Task: estimate the vdW-DF-C09 result for rhombohedral TaV₃O₈ (No. 148).
Answer: cell volume (hexagonal axes) 339.6 Å³ and number of atoms in the cell 36